DFT results

With PET-OMat-S (machine-learned potential), we obtain for AsInTa (C2) a cell volume V (Z = 6) of 352.4 Å³. With r2SCAN+D3, we obtain for Na3Bi3O8 (P2/m) a cell volume V (14 atoms) of 221.3 Å³ and a volume per atom of 15.81 Å³. Calculations on FePd (iron palladium) (P4/nmm) with r2SCAN meta-GGA yield a unit-cell volume (Z = 2) of 54.92 Å³ and a volume per atom of 13.73 Å³. Calculations on Cu₄Hf₂Ni₃ (C2/m) with r2SCAN meta-GGA yield a cell volume V of 234.1 Å³, a number of formula units Z of 2 and a volume per atom of 13.01 Å³. With LAK, we obtain for NiAs-type PtSn (P63/mmc) a volume of the conventional unit cell of 84.33 Å³ and a number of atoms in the cell of 4. With r2SCAN meta-GGA, we obtain for MnMo₃Ni₂O₁₈Sr₆ (P1̄) a unit-cell volume of 367.8 Å³ and a number of formula units Z of 1. Calculations on Ti3Zn2Ga (Cmmm) with HSE06 hybrid DFT yield a cell volume (Z = 2) of 185.2 Å³. Calculations on D022 tantalum trialuminide with r2SCAN meta-GGA yield a volume of the conventional unit cell of 125.1 Å³ and a number of atoms in the cell of 8.